orthorhombic Ni5Fe3 in No. 65 / r2SCAN / bulk resistivity times mean free path along the axis where the product is largest 10.3 ×10⁻¹⁶ Ω m² / transport spin polarization Pt 73 %
Mg2Co3Ga4 in Fmmm / r2SCAN / max. atomic-sphere spin moment ms 1.67 μ_B
hexagonal SnPt2Tm in No. 194 / r2SCAN / resistivity ρ at 300 K 17 μΩ-cm
orthorhombic Er3O2F5 in No. 62, absolute temperature 600 K / r2SCAN / κL 1.5 W m-1 K-1 / isotopically pure lattice thermal conductivity 1.5 W m-1 K-1 / lattice thermal conductivity at a grain size of 100 nm 1.4 W m-1 K-1 / phononic thermal diffusivity 0.47 mm²/s / isochoric heat capacity per unit volume 3.18 MJ/(m³ K) / anharmonic phonon linewidth as a percentage of phonon frequency (weighted by heat capacity) 6.4